Computed values

[r2SCAN+rVV10] CrTi2S6 (chromium titanium sulfide) (C2/m): monolayer total magnetic moment = 2.44 μB per formula unit, layer thickness z_max − z_min from atomic coordinates = 2.86 Å, monolayer strain on release from the crystal = -0.4 %, stacking period per layer in the parent crystal = 5.91 Å, shortest interlayer contact distance d_min = 3.59 Å
[r2SCAN+U] Na2LiVCl6 (R3): saturation magnetization = 0.11 T
[r2SCAN] La3Si2 (P4/mbm): minimum Si–Si interatomic distance = 2.44 Å, minimum lanthanum–silicon bond distance d_min = 3.23 Å
[r2SCAN] Y2IrGa (P21/m): 11 component of the elastic stiffness tensor in Voigt notation = 114 GPa, 12 component of the elastic stiffness tensor in Voigt notation = 84.9 GPa, 13 component of the elastic stiffness tensor in Voigt notation = 67.3 GPa, 22 component of the elastic stiffness tensor in Voigt notation = 120 GPa, 23 component of the elastic stiffness tensor in Voigt notation = 85.5 GPa, 33 component of the elastic stiffness tensor in Voigt notation = 94.8 GPa
[r2SCAN+U shifted to the HSE06 gap] CrScTeO6 (P-31c): ordinary refractive index at 589 nm = 2.08, real part of the refractive index for E ∥ c at 589 nm = 1.98
[r2SCAN+rVV10] trigonal GeO2 (10-10)/Li2O (111) interface: smallest cross-interface atomic separation = 1.71 Å
[r2SCAN+rVV10] Hf3SiO8 (P-43m): ΔHf = -3.63 eV per atom
[r2SCAN+rVV10] PbTcI6 (lead technetium iodide) (C2/m): atomic volume = 44.5 Å³/atom
[QSGW] cubic Hf3N4 (I-43d), +1.5% biaxial strain in the (110) plane: theoretical band gap Eg = 2.02 eV [measured: unstrained Hf3N4 (cubic (c-Hf3N4), I-43d): band gap 1.8 eV]
[PBEsol] ZrFe3B2 (zirconium iron boride) (P6/mmm): ΔHf = -0.54 eV per atom
[r2SCAN] Y-Ni-Al compound YNi2Al2 (I4/mmm): principal EFG component Vzz at the Y site = 7.63 ×10²¹ V/m², ηQ(Y) = 0.00, principal EFG component Vzz at the Ni site = 0.94 ×10²¹ V/m², ηQ(Ni) = 0.00, Ni quadrupolar coupling constant CQ (absolute value) = 3.70 MHz, maximum nickel nuclear quadrupole resonance (NQR) frequency = 1.85 MHz
[r2SCAN+rVV10] P63/mmc AgCoO2(0001) on Cmcm Ta3N5(001), fit 2: interfacial work of separation = 1.92 J/m^2, smallest cross-interface atomic separation = 2.13 Å, interface dipole = 0.148 eV
[r2SCAN+rVV10] Al–Hf–Sc–O–N glass (21.1 at.% Al, 16.4 at.% Hf, 4.6 at.% Sc, 30.7 at.% O and 27.2 at.% N) (remark: a learned potential made the glass; this method failed its lab check; its conductivities tend to be low): thermal conductivity at 600 K from Allen-Feldman theory = 1.03 W m-1 K-1
[r2SCAN] lanthanum zirconate pyrochlore: isotropic shear modulus = 89.4 GPa, Poisson's ratio (polycrystalline average) = 0.275, elastic stiffness coefficient c11 = 281 GPa, elastic stiffness coefficient c12 = 113 GPa, elastic stiffness coefficient c13 = 113 GPa, elastic stiffness coefficient c33 = 281 GPa [measured: shear modulus 94.2 GPa (pyrochlore, ceramic, 298 K, fully dense value, ultrasonic pulse-echo), Poisson's ratio 0.28]
[r2SCAN] VTiCAs (P-6m2): real part of the dielectric constant at a wavelength of 633 nm = -1.6, optical dielectric constant (imaginary part, 633 nm) = 18
[PBEsol] V-Cr-Pd compound VCr2Pd (Ama2) (remark: doubtful): density of states N(E) averaged over approximately EF ± 0.4 eV = 1.343 states/eV per atom, highest spin moment of any atom = 0.464 μ_B